orthorhombic Ca-La-Au compound CaLaAu₁₀ (Pmmm, #47) by r²SCAN => average QTAIM charge of Ca 1.52 e, average QTAIM charge of La 1.79 e, average QTAIM charge of Au -0.33 e
Sr2CoScAsO3 (P4/nmm), (001) surface, ending in O over Sr by r²SCAN => work function 2.26 eV